r²SCAN run on ordered BaMg0.2Zn0.8 (space group P4/mmm, No. 123) finished: resistivity–mean free path product along the worst axis = 22.3 ×10⁻¹⁶ Ω m²
HSE06 run on B-Nb2O5 (space group C2/c), F on O's site, site 8f at 0.11 0.45 0.97 (remark: further charges may be stable) finished: (+/0) level relative to the valence band maximum = 3.65 eV, (+/0) level's depth below the conduction band minimum = 0.45 eV
r2SCAN+U+rVV10 run on CsMnBr3 (caesium manganese bromide) (space group P63/mmc, No. 194) finished: m* of holes parallel to the (001) plane = 2.5 mₑ, effective mass of holes in the c direction = 11 mₑ
r2SCAN+rVV10 run on C10H24BrN2NaO5 (space group C2, No. 5) finished: average Bader volume of Na = 8.7 Å³, average Bader volume of C = 7.9 Å³, average Bader volume of O = 17.6 Å³, average Bader volume of N = 7.3 Å³, average Bader volume of H = 5.4 Å³, average Bader volume of Br = 40.9 Å³
r²SCAN run on BaCu2Si (space group Cmcm) finished: small-sphere absorption in water over the 400–700 nm range = 22 μm²/μm³, small-sphere absorption in water over the 700–1350 nm range = 8.5 μm²/μm³
evGW+BSE run on BClS (space group P21/m, No. 11) finished: lowest direct exciton binding energy = 1.083 eV, lowest bright exciton energy = 4.402 eV, index of refraction at 589 nm (excitons included) = 1.913
r2SCAN + SOC run on Co2NiPtAl4 (space group R-3m) finished: m_orb(Co) for M ∥ c = 0.028 Bohr magnetons, m_orb(Ni) for M ∥ c = 0.015 Bohr magnetons, m_orb(Pt) for M ∥ c = 0.015 Bohr magnetons, orbital moment of Ni for a-axis magnetisation = 0.014 Bohr magnetons, orbital moment of Pt for a-axis magnetisation = 0.016 Bohr magnetons
OFR2 run on Cu9Mn2Sb (space group P4/mmm, No. 123) finished: magnetic moment per atom = 0.71 μB per atom
r²SCAN run on Ca3CuGa3Ge2 (space group P-62m, No. 189) finished: partial DOS of Ca 3d states at EF per eV and Ca atom = 0.14, partial DOS of Cu 3d states at EF per eV and Cu atom = 0.066, partial DOS of Ga 4s states at EF per eV and Ga atom = 0.061, partial DOS of Ga 4p states at EF per eV and Ga atom = 0.17, partial DOS of Ge 4s states at EF per eV and Ge atom = 0.023, partial DOS of Ge 4p states at EF per eV and Ge atom = 0.20
HSE06 run on AsLa2Pd2Sb (space group P-6m2, No. 187) finished: calculated Eg (with SOC) = 0.00 eV
r2SCAN+rVV10 shifted to the HSE06 gap run on BaS3Te (space group Pnma, No. 62) finished: long-wavelength index of refraction = 2.53, electronic part of the relative permittivity (εel) = 6.39, refractive index at 589 nm = 2.75, optical anisotropy Δn in the long-wavelength limit = 0.188, 589 nm birefringence = 0.252, V-number = 7.8
r2SCAN+rVV10 run on BaPtTe (space group P-6m2, No. 187) finished: main component Vzz of the EFG tensor at Ba = -3.73 ×10²¹ V/m², Ba-site field-gradient asymmetry parameter = 0.00, absolute value of eQV_zz/h at the barium nucleus = 21.3 MHz, frequency of the uppermost Ba NQR line = 10.6 MHz, main component Vzz of the EFG tensor at Te = -31.5 ×10²¹ V/m², Te-site field-gradient asymmetry parameter = 0.00
r²SCAN run on Al2PdPt8 (space group C2/m, No. 12) finished: partial DOS of Pd 4d states at EF per eV and Pd atom = 0.62, partial DOS of Pt 5d states at EF per eV and Pt atom = 0.72, partial DOS of Al 3p states at EF per eV and Al atom = 0.14
r2SCAN+rVV10 run on TlICl5 (space group C2/c) finished: first-neighbor distance r(I–Cl) = 2.50 Å, first-neighbor distance r(Tl–Cl) = 2.58 Å
HSE06 run on AsF5Fr2O (space group I4mm, No. 107), 6 GPa finished: average volume per atom = 18.2 Å³ per atom
r2SCAN+rVV10 run on C14H15NOS (space group Pc, No. 7) finished: distance to the convex hull = 151 meV/atom, cohesive energy = 4.91 eV atom⁻¹, density = 1.36 g cm⁻³
r2SCAN+U+rVV10 run on I6In2MnPb (space group R3, No. 146) finished: in-plane electron effective mass m*ab = 0.94 mₑ, electron effective mass along c = 0.64 mₑ
r2SCAN+rVV10 run on amorphous antimony-selenium (5 at.% Sb and 95 at.% Se) (remark: a learned potential made the glass; this method failed its lab check; its conductivities tend to be low) finished: thermal conductivity at 100 K from Allen-Feldman theory = 0.119 W m⁻¹ K⁻¹, thermal conductivity at 150 K from Allen-Feldman theory = 0.124 W m⁻¹ K⁻¹, thermal conductivity at 200 K from Allen-Feldman theory = 0.126 W m⁻¹ K⁻¹, thermal conductivity at 250 K from Allen-Feldman theory = 0.127 W m⁻¹ K⁻¹, thermal conductivity at 400 K from Allen-Feldman theory = 0.128 W m⁻¹ K⁻¹, thermal conductivity at 500 K from Allen-Feldman theory = 0.128 W m⁻¹ K⁻¹
r²SCAN run on Ag8Mg2Zn (space group Imm2, No. 44) finished: real part of the dielectric function at 633 nm = -20, imaginary part of the relative permittivity at 633 nm = 5.6
r²SCAN run on Ag2F4Pb (space group I41/amd, No. 141) finished: average volume per atom = 15.9 Å³ per atom
PBEsol run on SrLaPt2P2 (space group P-3m1) finished: bulk modulus K = 105 GPa
HSE06 run on amorphous Hf2Si2N2O5, C atom occupying an O site (CO), mean value for the sites sampled (remark: this method missed its lab check in oxides; a learned potential made the glass) finished: vertical charge transition level above the VBM, charge 0 to +1 = 0.67 eV, EC − Et, vertical transition 0 → +1 = 3.71 eV, vertical charge transition level above the VBM, charge -1 to 0 = 0.32 eV, EC − Et, vertical transition -1 → 0 = 4.07 eV, vertical charge transition level above the VBM, charge -1 to -2 = 3.57 eV, EC − Et, vertical transition -1 → -2 = 0.81 eV
r2SCAN with HSE06 band edges run on Ge3Na2P3 (space group C2/m, No. 12), Na vacancy defect (VNa), most favourable growth environment for this defect, position 4i, (x, y, z) = (0.17, 0, 0.36) (remark: further charges may be stable) finished: formation energy (charge 0, Fermi level at VBM) = 1.02 eV, formation energy (charge -1, Fermi level at VBM) = 1.27 eV
r2SCAN+DMFT at 600 K with a fixed double counting, paramagnetic run on Ti4MnRu3 (space group P4/mmm) finished: PM-state E_gap (DMFT) = 0.0 eV
WC run on SbSnTi2Zr2 (space group I4mm, No. 107), lattice fixed to that of Zr2Ti2BiSb finished: density of states N(E) averaged over approximately EF ± 0.2 eV = 0.887 states/eV per atom
r2SCAN+rVV10, from the optical spectrum run on AgAuK (space group Pmma, No. 51) finished: ħω_p (Drude) = 6.21 eV
LDA run on Al3As2P (space group I-4m2, No. 119) finished: formation energy from the elements = -0.51 eV atom⁻¹
r2SCAN with HSE06 band edges run on interface between Au and SiO2 (remark: a learned potential made the glass; doubtful) finished: φBp = 4.337 eV
r²SCAN run on C3Hf2Ta2 (space group C2/m, No. 12) finished: main component Vzz of the EFG tensor at Hf = -15.5 ×10²¹ V/m², Hf-site field-gradient asymmetry parameter = 0.40, absolute value of eQV_zz/h at the hafnium nucleus = 1261 MHz, frequency of the uppermost Hf NQR line = 266 MHz, main component Vzz of the EFG tensor at Ta = 10.8 ×10²¹ V/m², Ta-site field-gradient asymmetry parameter = 0.18
r2SCAN+U+rVV10 run on Cs3Mn2Br2Cl5 (space group I4/mmm) finished: electron DOS effective mass = 0.79 mₑ, effective DOS Nc (T = 300 K) = 1.8e+19 cm^-3, ΔE to next CB (same spin) = 0.00 eV, hole eff. mass = 4.7 mₑ, mdh* = 6.3 mₑ, NV (300 K) = 4e+20 cm^-3
r²SCAN run on anti-K2NiF4-type Ba4OSb2 finished: density = 5.26 g cm⁻³, energy relative to competing phases = -56 meV/atom, cohesive energy = 4.08 eV atom⁻¹
r²SCAN run on HoInPd (10-10) (space group P-62m, No. 189), terminated by half a plane of HoInPd, with In beneath finished: shift of the outer Pd atoms toward the vacuum, relative to the slab midplane = -0.27 Å, shift of the outer In atoms toward the vacuum, relative to the slab midplane = 0.14 Å, shift of the outer Ho atoms toward the vacuum, relative to the slab midplane = -0.35 Å